Calculated properties

With r2SCAN, we obtain for Cs2PdPu3O12 (space group C2/m) a convex hull distance ΔE_hull of 72 meV per atom, a crystal binding energy relative to isolated atoms of 4.95 eV atom⁻¹, a D_calc of 6.84 g/cm3 and a SOC-corrected formation energy of -2.299 eV atom⁻¹.

With r2SCAN, we obtain for Sc2OSe2 (space group C2/m) a convex hull distance ΔE_hull of 44 meV per atom, a crystal binding energy relative to isolated atoms of 5.75 eV atom⁻¹ and a D_calc of 4.32 g/cm3.

With r2SCAN+rVV10, we obtain for K2ScHCl6 (space group C2/m) a convex hull distance ΔE_hull of 34 meV per atom, a crystal binding energy relative to isolated atoms of 3.68 eV atom⁻¹ and a D_calc of 2.26 g/cm3.

In the lab, LiCa2Mn2Si5O14(OH) (P-1) shows a density of 3.32 g/cm³ (lithiomarsturite, measured specific gravity, natural sample). Calculations on LiCa2Mn2Si5O14(OH) (space group P-1) with r2SCAN+U yield a convex hull distance ΔE_hull of 0.0 meV per atom and a D_calc of 3.25 g/cm3.

With r2SCAN, we obtain for SrTmIO6 (space group P-31c) (remark: 4f levels left out) a convex hull distance ΔE_hull of 0.0 meV per atom, a D_calc of 5.87 g/cm3 and a SOC-corrected formation energy of -2.110 eV atom⁻¹.

With r2SCAN+U, we obtain for Mn2(CO3)3 (space group P1) a convex hull distance ΔE_hull of 70 meV per atom and a D_calc of 2.66 g/cm3.

With r2SCAN, we obtain for Y4Ti2Nb2O15 (space group Imm2) a convex hull distance ΔE_hull of 66 meV per atom, a crystal binding energy relative to isolated atoms of 7.02 eV atom⁻¹ and a D_calc of 5.48 g/cm3.

Calculations on Li3In(BO3)2 (space group P21/c) with r2SCAN yield a convex hull distance ΔE_hull of 5 meV per atom, a crystal binding energy relative to isolated atoms of 5.41 eV atom⁻¹ and a D_calc of 3.60 g/cm3.

With r2SCAN+rVV10, we obtain for FrAgCl4 (space group C2/c) a convex hull distance ΔE_hull of 56 meV per atom, a D_calc of 4.31 g/cm3 and a SOC-corrected formation energy of -1.132 eV atom⁻¹.

Calculations on NaCe2(PO4)3 (space group Cc) with r2SCAN yield a convex hull distance ΔE_hull of 0.0 meV per atom, a crystal binding energy relative to isolated atoms of 5.86 eV atom⁻¹ and a D_calc of 4.28 g/cm3.

Calculations on Tl2TiCl5 (space group Pmmm) with r2SCAN+U+rVV10 yield a convex hull distance ΔE_hull of 35 meV per atom, a D_calc of 4.55 g/cm3 and a SOC-corrected formation energy of -1.474 eV atom⁻¹.

With r2SCAN, we obtain for Cu(HSeO3)2 (space group P21/c) a convex hull distance ΔE_hull of 0.0 meV per atom, a crystal binding energy relative to isolated atoms of 3.65 eV atom⁻¹ and a D_calc of 3.83 g/cm3.

Calculations on Cs3Np2Br9 (space group R-3c) with r2SCAN+U yield a convex hull distance ΔE_hull of 14 meV per atom and a D_calc of 4.76 g/cm3.

Calculations on Sr2CaPuO6 (space group P21/c) with r2SCAN yield a convex hull distance ΔE_hull of 0.0 meV per atom, a crystal binding energy relative to isolated atoms of 5.72 eV atom⁻¹, a D_calc of 6.15 g/cm3 and a SOC-corrected formation energy of -3.172 eV atom⁻¹.

With r2SCAN+rVV10, we obtain for Rb2LiPBr6 (space group Fm-3m) a convex hull distance ΔE_hull of 46 meV per atom, a crystal binding energy relative to isolated atoms of 2.83 eV atom⁻¹ and a D_calc of 3.95 g/cm3.

With r2SCAN+rVV10, we obtain for KLiZnCl4 (space group P21/m) a convex hull distance ΔE_hull of 35 meV per atom, a crystal binding energy relative to isolated atoms of 3.22 eV atom⁻¹ and a D_calc of 2.51 g/cm3.

Calculations on MgCd2ZnSe4 (space group I-4) with r2SCAN+rVV10 yield a convex hull distance ΔE_hull of 12 meV per atom, a crystal binding energy relative to isolated atoms of 3.05 eV atom⁻¹ and a D_calc of 5.00 g/cm3.

Calculations on CsLiTl2Se2 (space group Pmc21) with r2SCAN+rVV10 yield a convex hull distance ΔE_hull of 56 meV per atom, a crystal binding energy relative to isolated atoms of 2.96 eV atom⁻¹, a D_calc of 6.21 g/cm3 and a SOC-corrected formation energy of -0.845 eV atom⁻¹.

With r2SCAN+rVV10, we obtain for CsLi2Ca2Br7 (space group I4/mmm) a convex hull distance ΔE_hull of 18 meV per atom, a crystal binding energy relative to isolated atoms of 3.64 eV atom⁻¹ and a D_calc of 3.64 g/cm3.

With r2SCAN+U, we obtain for Ni4Nb2O9 (space group Pbcn) a convex hull distance ΔE_hull of 12 meV per atom and a D_calc of 5.90 g/cm3.

Calculations on CrTaF6 (space group I4/mmm) with r2SCAN yield a convex hull distance ΔE_hull of 108 meV per atom, a crystal binding energy relative to isolated atoms of 5.12 eV atom⁻¹, a D_calc of 4.19 g/cm3 and a SOC-corrected formation energy of -3.027 eV atom⁻¹.

With r2SCAN, we obtain for NaLi2TiF8 (space group P2/m) a convex hull distance ΔE_hull of 42 meV per atom, a crystal binding energy relative to isolated atoms of 4.44 eV atom⁻¹ and a D_calc of 2.82 g/cm3.

Calculations on SrPbI4 (space group P2/m) with r2SCAN+rVV10 yield a convex hull distance ΔE_hull of 7 meV per atom, a crystal binding energy relative to isolated atoms of 3.14 eV atom⁻¹, a D_calc of 5.07 g/cm3 and a SOC-corrected formation energy of -1.277 eV atom⁻¹.

Calculations on CsSb2 (space group C2/m) with r2SCAN+rVV10 yield a convex hull distance ΔE_hull of 0.0 meV per atom, a crystal binding energy relative to isolated atoms of 2.57 eV atom⁻¹, a D_calc of 4.84 g/cm3 and a SOC-corrected formation energy of -0.452 eV atom⁻¹.